diamond cubic Si (No. 227), substitutional carbon complexed with substitutional platinum (CSi–PtSi) by HSE06 → defect magnetic moment μ in the q = 0 state 0 μ_B, defect magnetic moment μ in the q = -1 state 1 μ_B
monoclinic HfO<sub>2</sub>, hafnium-site lutetium complexed with hafnium-site silicon (LuHf–SiHf) by HSE06 (remark: some electrons of Lu_Hf–Si_Hf(-2) may be the host's own) → defect magnetic moment μ in the q = -2 state 1 μ_B
InGaZnO4 (P2/m), Sn on In's site next to a vacancy of In, an ordered alloy by HSE06 (remark: Sn_In–v_In(+2) can rearrange into a lower defect; the host may rearrange around Sn_In–v_In(+2); a lower state of Sn_In–v_In(+2) may be missing) → defect magnetic moment μ in the q = +2 state 2 μ_B
BN (F-43m), C on N's site next to S on N's site by HSE06 → defect magnetic moment μ in the q = +1 state 1 μ_B, defect magnetic moment μ in the q = 0 state 0 μ_B
hexagonal La<sub>2</sub>O<sub>3</sub>, oxygen-site carbon (CO) by HSE06 → defect magnetic moment μ in the q = 0 state 2 μ_B, defect magnetic moment μ in the q = -1 state 1 μ_B, defect magnetic moment μ in the q = -2 state 0 μ_B
HfZrO<sub>4</sub> (No. 7), hafnium-site magnesium complexed with hafnium-site strontium (MgHf–SrHf), ordered alloy by HSE06 (remark: the host may rearrange around Mg_Hf–Sr_Hf(+2)) → defect magnetic moment μ in the q = +2 state 2 μ_B
cubic GaAs, gallium-site silicon complexed with arsenic-site tellurium (SiGa–TeAs) by HSE06 → defect magnetic moment μ in the q = +2 state 0 μ_B, defect magnetic moment μ in the q = 0 state 0 μ_B